CeRu2Ge2 (space group #139)
functional: r2SCAN meta-GGA
unscreened free-carrier plasma energy ħω_p: 3.32 eV
minimum principal-axis bare plasma energy ħω_p,min: 2.51 eV
lowest plasmon excitation energy: 15.38 eV
opaque-surface solar absorptance α_sol: 48 %
luminous transmittance of a 10 nm thick film: 25 %
hyperbolic window width: 0.00 eV

rutile platinic oxide (space group #136)
functional: r2SCAN meta-GGA
unscreened free-carrier plasma energy ħω_p: 1.86 eV
minimum principal-axis bare plasma energy ħω_p,min: 1.81 eV
lowest plasmon excitation energy: 9.73 eV
opaque-surface solar absorptance α_sol: 74 %
luminous transmittance of a 10 nm thick film: 61 %
hyperbolic window width: 0.00 eV

TiNbZnIn (space group Pmmm)
functional: r2SCAN meta-GGA
unscreened free-carrier plasma energy ħω_p: 4.21 eV
minimum principal-axis bare plasma energy ħω_p,min: 3.33 eV
lowest plasmon excitation energy: 14.65 eV
opaque-surface solar absorptance α_sol: 44 %
luminous transmittance of a 10 nm thick film: 25 %
hyperbolic window width: 0.00 eV

LiCu3MnS4 (space group #215)
functional: r2SCAN meta-GGA
unscreened free-carrier plasma energy ħω_p: 1.79 eV
lowest plasmon excitation energy: 1.33 eV
transparency window width above the plasmon energy: 0.00 eV
opaque-surface solar absorptance α_sol: 72 %
luminous transmittance of a 10 nm thick film: 76 %
average imaginary part of the interband relative permittivity (800–2500 nm): 5.6

Ti4AsN3 (space group P63/mmc)
functional: r2SCAN meta-GGA
unscreened free-carrier plasma energy ħω_p: 2.80 eV
lowest plasmon excitation energy: 16.13 eV
−ε_1/ε_2 at 633 nm: 0.72
opaque-surface solar absorptance α_sol: 34 %
luminous transmittance of a 10 nm thick film: 28 %
hyperbolic window width: 0.00 eV

PtAu (space group R-3m)
functional: r2SCAN meta-GGA
unscreened free-carrier plasma energy ħω_p: 7.04 eV
minimum principal-axis bare plasma energy ħω_p,min: 6.45 eV
−ε_1/ε_2 at 633 nm: 0.52
opaque-surface solar absorptance α_sol: 29 %
luminous transmittance of a 10 nm thick film: 23 %
hyperbolic window width: 0.00 eV

Sc3Zr3MnAs2 (space group #189)
functional: r2SCAN meta-GGA
unscreened free-carrier plasma energy ħω_p: 1.98 eV
minimum principal-axis bare plasma energy ħω_p,min: 1.41 eV
lowest plasmon excitation energy: 16.64 eV
opaque-surface solar absorptance α_sol: 46 %
luminous transmittance of a 10 nm thick film: 26 %
hyperbolic window width: 0.00 eV

Ta2W (space group #63)
functional: r2SCAN meta-GGA
unscreened free-carrier plasma energy ħω_p: 6.69 eV
minimum principal-axis bare plasma energy ħω_p,min: 5.81 eV
lowest plasmon excitation energy: 23.45 eV
−ε_1/ε_2 at 633 nm: 0.05
opaque-surface solar absorptance α_sol: 36 %
luminous transmittance of a 10 nm thick film: 25 %